DFT results

r2SCAN gives Sc4TiGa5 (P4/mmm, No. 123) an E above hull of 67 meV atom⁻¹, a crystal binding energy relative to isolated atoms of 4.08 eV atom⁻¹, a D(E_F) of 0.35 per eV per atom, a bare Sommerfeld coefficient of 8.2 mJ/(mol K²) and a calculated density of 5.29 g/cm³.
r2SCAN gives Mg6AgAl2 (P-62m, No. 189) an E above hull of 24 meV atom⁻¹, a crystal binding energy relative to isolated atoms of 2.30 eV atom⁻¹, a D(E_F) of 0.38 per eV per atom, a bare Sommerfeld coefficient of 8.10 mJ/(mol K²) and a calculated density of 2.83 g/cm³.
r2SCAN gives La3Pd4Ga4 (Immm) an E above hull of 0.0 meV atom⁻¹, a crystal binding energy relative to isolated atoms of 4.48 eV atom⁻¹, a D(E_F) of 0.49 per eV per atom, a bare Sommerfeld coefficient of 12.8 mJ/(mol K²) and a calculated density of 8.24 g/cm³.
r2SCAN+rVV10 gives La4GeSiSe2 (Imma, No. 74) an E above hull of 43 meV atom⁻¹, a crystal binding energy relative to isolated atoms of 5.51 eV atom⁻¹, a D(E_F) of 0.15 per eV per atom, a bare Sommerfeld coefficient of 2.80 mJ/(mol K²) and a calculated density of 5.70 g/cm³.
r2SCAN predicts that V5MnSi2 (P-4m2) has an E above hull of 0.0 meV atom⁻¹, a crystal binding energy relative to isolated atoms of 5.00 eV atom⁻¹, a D(E_F) of 0.50 per eV per atom, a bare Sommerfeld coefficient of 9.52 mJ/(mol K²) and a calculated density of 6.11 g/cm³.
r2SCAN gives MgPd7Te2 (I4/mmm, No. 139) an E above hull of 44 meV atom⁻¹, a crystal binding energy relative to isolated atoms of 3.88 eV atom⁻¹, a D(E_F) of 0.46 per eV per atom, a bare Sommerfeld coefficient of 10.9 mJ/(mol K²), a calculated density of 9.52 g/cm³ and an energy of formation including the spin-orbit interaction of -0.375 eV atom⁻¹.
r2SCAN+rVV10 gives Sr2Rh3AgBi4 (P-4m2, No. 115) an E above hull of 81 meV atom⁻¹, a crystal binding energy relative to isolated atoms of 3.89 eV atom⁻¹, a D(E_F) of 0.66 per eV per atom, a bare Sommerfeld coefficient of 15.6 mJ/(mol K²), a calculated density of 9.63 g/cm³ and an energy of formation including the spin-orbit interaction of -0.376 eV atom⁻¹.
r2SCAN+rVV10 predicts that Ba2AuHfTe5 (Cmc21, No. 36) has an E above hull of 57 meV atom⁻¹, a crystal binding energy relative to isolated atoms of 4.28 eV atom⁻¹, a D(E_F) of 0.27 per eV per atom, a bare Sommerfeld coefficient of 5.76 mJ/(mol K²), a calculated density of 7.07 g/cm³ and an energy of formation including the spin-orbit interaction of -1.225 eV atom⁻¹.
r2SCAN gives Cr3C2 (Pnma, No. 62) an E above hull of 16 meV atom⁻¹, a crystal binding energy relative to isolated atoms of 5.13 eV atom⁻¹, a D(E_F) of 0.37 per eV per atom, a bare Sommerfeld coefficient of 4.35 mJ/(mol K²) and a calculated density of 6.71 g/cm³. When it is measured, the cohesive energy is 5.59 eV per atom (from measured formation heat and elemental cohesive energies) and the density is 6.68 g/cm³ (288 to 298 K).
r2SCAN gives LaTiAlGe2 (I-4m2, No. 119) an E above hull of 85 meV atom⁻¹, a crystal binding energy relative to isolated atoms of 4.67 eV atom⁻¹, a D(E_F) of 0.51 per eV per atom, a bare Sommerfeld coefficient of 6.00 mJ/(mol K²) and a calculated density of 5.87 g/cm³.
r2SCAN predicts that La3Ga5Al6 (Pmmn) has an E above hull of 36 meV atom⁻¹, a crystal binding energy relative to isolated atoms of 3.92 eV atom⁻¹, a D(E_F) of 0.30 per eV per atom, a bare Sommerfeld coefficient of 9.9 mJ/(mol K²) and a calculated density of 5.24 g/cm³.
r2SCAN gives Co5Ni (P-62m, No. 189) an E above hull of 23 meV atom⁻¹, a crystal binding energy relative to isolated atoms of 4.71 eV atom⁻¹, a D(E_F) of 0.84 per eV per atom, a bare Sommerfeld coefficient of 11.82 mJ/(mol K²) and a calculated density of 9.23 g/cm³.
r2SCAN gives Zr6Co2Cu (Immm, No. 71) an E above hull of 85 meV atom⁻¹, a crystal binding energy relative to isolated atoms of 5.38 eV atom⁻¹, a D(E_F) of 0.92 per eV per atom, a bare Sommerfeld coefficient of 19.53 mJ/(mol K²) and a calculated density of 7.03 g/cm³.
r2SCAN predicts that MgAu14Sn (Amm2) has an E above hull of 50 meV atom⁻¹, a crystal binding energy relative to isolated atoms of 3.38 eV atom⁻¹, a D(E_F) of 0.30 per eV per atom, a bare Sommerfeld coefficient of 11.4 mJ/(mol K²), a calculated density of 16.88 g/cm³ and an energy of formation including the spin-orbit interaction of -0.072 eV atom⁻¹.
r2SCAN gives MgNi15Al4 (P4/mmm, No. 123) an E above hull of 19 meV atom⁻¹, a crystal binding energy relative to isolated atoms of 4.64 eV atom⁻¹, a D(E_F) of 0.51 per eV per atom, a bare Sommerfeld coefficient of 24.0 mJ/(mol K²) and a calculated density of 7.57 g/cm³.
r2SCAN gives BaIr3Zn2 (P6/mmm, No. 191) an E above hull of 86 meV atom⁻¹, a crystal binding energy relative to isolated atoms of 4.63 eV atom⁻¹, a D(E_F) of 0.88 per eV per atom, a bare Sommerfeld coefficient of 12.48 mJ/(mol K²), a calculated density of 12.92 g/cm³ and an energy of formation including the spin-orbit interaction of -0.252 eV atom⁻¹.